Within DFT (r2SCAN), Nd2Rh2Pd4B (P4/mmm) is found to have a unit-cell volume (9 atoms) of 150.2 Å³.
Sn2O (P-3m1) was studied in DFT-LDA, where its unit-cell volume equals 55.20 Å³ and its number of atoms in the cell equals 3.
Within DFT (PBEsol), Ba6AlSbAs (P-6) is found to have a unit-cell volume of 347.7 Å³ and a number of formula units Z of 1.
Mn3Pd2F10 (Pnnm) was studied in r2SCAN+U, where its unit-cell volume (Z = 2) equals 404.4 Å³.
Within PET-OMAD-S (machine-learned potential), AlB2-type NbB2 (P6/mmm) is found to have a unit-cell volume of 27.33 Å³ and a number of formula units Z of 1.
Within r2SCAN+U+rVV10, CrKCs2Cl6 (Fm-3m, No. 225) is found to have a unit-cell volume of 1180 Å³ and a number of formula units Z of 4.
β-HgS (F-43m) was studied in r2SCAN+SOC, where its unit-cell volume equals 207.9 Å³ and its number of formula units Z equals 4.
Within DFT (r2SCAN), Pb3Mg2S3Se2 (R-3m, No. 166) is found to have a unit-cell volume (hexagonal axes, 30 atoms) of 722.2 Å³ and a volume per atom of 24.07 Å³.